Simulation summary

Crystal	Symmetry	Case	Functional	Defect magnetic moment μ in the q = 0 state [μB]
2H-WS2	P6_3/mmc	defect pair of W-site Nb and S-site Cl (Nb_W–Cl_S)	HSE06	0